r2SCAN+rVV10 gives Au2SbO3 (No. 14) a magnetic moment of 0.00 μB/atom.
r2SCAN predicts that a neutral Ba vacancy in Ba4Ti11O26 (P1) (site 1a at 0.49 0.99 1.0, Ba-rich) has a formation energy of 9.08 eV.
MS2 predicts that Hf3ScC2Te2 (No. 156) has a density of states within about 0.4 eV of the Fermi level of 0.319 states/eV per atom.
In the lab, Na2WO4 (Fd-3m) shows a static permittivity of 5.6 (ceramic, microwave frequency). PBE+U predicts that Na2WO4 (Fd-3m) has a static dielectric constant of 6.5.
r2SCAN+D3(BJ) gives C2H6Cl5SeTa (No. 36) ((001) in-plane biaxial strain of -1%) a theoretical smallest direct gap of 2.487 eV.
r2SCAN predicts that Ba5Au2Sn (I4/mcm) has a formation energy of -0.67 eV/atom.
HISS gives La2ZrS5 (Pnma) (on the r2SCAN structure) a theoretical least direct gap of 2.23 eV.
PET-OMAD-S (machine-learned potential) gives Ti2HfMoC4 (C2/m) a shear modulus (Hill average) of 156.3 GPa, a Young's modulus (Hill average) of 387.7 GPa, a Poisson's ratio (Hill average) of 0.240, a longitudinal speed of sound in a polycrystal of 7.436 km/s, a transverse speed of sound in a polycrystal of 4.347 km/s and an elastic Debye temperature of 655.5 K.
TASK gives InGa2AlSb4 (P-42m) a hole mass (harmonic mean over directions) of 0.144 m_e.
r2SCAN gives the (100) surface of Cu16MgCd7Si8S32 (Cm) a surface energy of 0.25 J/m2.
r2SCAN predicts that ZrTi2Ga (P2/m) has a resistivity times mean free path along worst axis of 36.5 ×10⁻¹⁶ Ω m².
r2SCAN predicts that Sn4Ni2Y3 (No. 12) has a nearest neighbours (Ni–Sn) of 2.44 Å, a nearest neighbours (Y–Ni) of 2.91 Å and a nearest neighbours (Y–Sn) of 3.19 Å.